{"compound": "monoclinic Ca₂LaInSe₂S₂", "space_group": "#10", "method": "r²SCAN", "unit cell volume [Å³]": 217.0, "number of atoms in the cell": 8, "volume per atom [Å³]": 27.12}
{"compound": "rhombohedral AlSiP", "space_group": "#160", "method": "GGA-PBEsol", "unit cell volume (hexagonal axes) [Å³]": 366.8, "number of atoms in the cell": 18}
{"compound": "orthorhombic BaSrPt₂Sn₆", "space_group": "#38", "method": "HSE", "unit cell volume [Å³]": 530.8, "number of formula units Z": 2}
{"compound": "orthorhombic PbCdTe₂", "space_group": "#26", "method": "r²SCAN", "unit cell volume (8 atoms) [Å³]": 321.5}
{"compound": "orthorhombic ZrCo₃Ni₃Si₆", "space_group": "#35", "method": "MACE-MPA-0 (machine-learned potential)", "unit cell volume [Å³]": 314.6, "number of formula units Z": 2, "volume per atom [Å³]": 12.10}
{"compound": "monoclinic In₇AlN₈", "space_group": "#8", "method": "GGA-PBEsol", "unit cell volume [Å³]": 472.3, "number of atoms in the cell": 32}
{"compound": "monoclinic Cs₃RbAu₂P₂", "space_group": "#6", "method": "SevenNet-l3i5 (machine-learned potential)", "unit cell volume [Å³]": 288.8, "number of formula units Z": 1}
{"compound": "MgCu3B", "space_group": "Pm-3m", "method": "MACE-MPA-0 (machine-learned potential)", "unit cell volume [Å³]": 63.62, "number of atoms in the cell": 5}
{"compound": "rhombohedral Bi₆OsO₁₂", "space_group": "#148", "method": "r²SCAN", "unit cell volume (hexagonal axes, 57 atoms) [Å³]": 868.7}
{"compound": "hexagonal Sc₃CoAl₃Ge₂", "space_group": "#189", "method": "GAM", "unit cell volume (9 atoms) [Å³]": 149.5}
{"compound": "tetragonal WMoSe₆", "space_group": "#99", "method": "GGA-PBEsol", "unit cell volume [Å³]": 263.7, "number of formula units Z": 1}
{"compound": "CuAu-ordered InGaP2", "space_group": "P-4m2", "method": "GFN1-xTB (tight binding)", "unit cell volume [Å³]": 96.25, "number of formula units Z": 1}
{"compound": "hexagonal SrAlSi", "space_group": "#187", "method": "r²SCAN", "unit cell volume [Å³]": 74.76, "number of formula units Z": 1}
{"compound": "orthorhombic BaPd₂Ga", "space_group": "#59", "method": "r2SCAN+rVV10", "unit cell volume (8 atoms) [Å³]": 185.6}
{"compound": "half-Heusler TiFeSb", "method": "r²SCAN", "unit cell volume (12 atoms) [Å³]": 215.8}
{"compound": "HgTl2PbBr4", "space_group": "C2/m", "method": "r²SCAN", "unit cell volume [Å³]": 552.5, "number of atoms in the cell": 16}
{"compound": "NeHfCl3", "space_group": "P63/mmc", "method": "r2SCAN+rVV10", "unit cell volume [Å³]": 256.9, "number of formula units Z": 2, "volume per atom [Å³]": 25.69}
{"compound": "rhombohedral Al₄Zr₂TiO₁₂", "space_group": "#148", "method": "SevenNet-l3i5 (machine-learned potential)", "unit cell volume (hexagonal axes) [Å³]": 588.8, "number of atoms in the cell": 57}
{"compound": "kotulskite (PdTe)", "space_group": "P63/mmc", "method": "CHGNet 0.3.0 (machine-learned potential)", "unit cell volume [Å³]": 87.99, "number of atoms in the cell": 4}
{"compound": "hexagonal TaMoRh₆", "space_group": "#187", "method": "MS1", "unit cell volume [Å³]": 112.7, "number of formula units Z": 1}
{"compound": "9R-barium manganite", "method": "r²SCAN", "unit cell volume (hexagonal axes, Z = 9) [Å³]": 579.6, "volume per atom [Å³]": 12.88}
{"compound": "InScNiO4", "space_group": "I4mm", "method": "GGA-PBEsol", "unit cell volume (14 atoms) [Å³]": 151.7}
{"compound": "rhombohedral Ga₂Al₃BN₆", "space_group": "#146", "method": "r²SCAN", "unit cell volume (hexagonal axes, 36 atoms) [Å³]": 355.1}
{"compound": "HgCd2STe2", "space_group": "P3m1", "method": "Stillinger-Weber (force field)", "unit cell volume [Å³]": 183.7, "number of formula units Z": 1}
{"compound": "orthorhombic Zr₂Ru₅Si₃", "space_group": "#36", "method": "r²SCAN", "unit cell volume [Å³]": 592.8, "number of atoms in the cell": 40}
{"compound": "orthorhombic InAlPSb", "space_group": "#25", "method": "revPBE+D3(BJ)", "unit cell volume [Å³]": 105.8, "number of formula units Z": 1}
{"compound": "Sc2HfWO", "space_group": "P4/mmm", "method": "GGA-PBEsol", "unit cell volume (5 atoms) [Å³]": 80.64}
{"compound": "B5C2N5", "space_group": "Cm", "method": "r²SCAN", "unit cell volume [Å³]": 670.3, "number of formula units Z": 6}
{"compound": "tetragonal La₂MnSb₄", "space_group": "#115", "method": "GGA-PBEsol", "unit cell volume (7 atoms) [Å³]": 193.4, "volume per atom [Å³]": 27.62}
{"compound": "tetragonal Mg₁₂CdAgIn₂", "space_group": "#139", "method": "GGA-PBE", "unit cell volume [Å³]": 705.7, "number of formula units Z": 2}
{"compound": "orthorhombic MoGaAl₄", "space_group": "#36", "method": "r²SCAN", "unit cell volume (Z = 4) [Å³]": 367.2}
{"compound": "Ag5BeF4", "space_group": "P4/n", "method": "r²SCAN", "unit cell volume [Å³]": 298.6, "number of atoms in the cell": 20}